Simulation summary

Compound; Symmetry; Theory; Result
SrPt3Ga4; P4/mmm; r2SCAN; "reflectance at 450 nm 51 %; reflectance at 550 nm 63 %; reflectance at 633 nm 71 %; reflectance at 650 nm 73 %"
Y2PtO5; C2/m; PBEsol; bulk modulus B 147 GPa
PrPdGa; Pnma; r2SCAN; "small-sphere absorption in water over the 400–700 nm range 22 μm²/μm³; small-sphere absorption in water over the 700–1350 nm range 5.1 μm²/μm³"
PbMg5Se6; C2/m; PBEsol; electron band mass 0.39 m_e